DFT results

| crystal | method | remark | n at 633 nm |
|---|---|---|---|
| amorphous In<sub>0.6</sub>Zn<sub>0.33</sub>Al<sub>0.07</sub>O<sub>1.33</sub> | r2SCAN with HSE06's shift | a learned potential made the glass | 2.092 |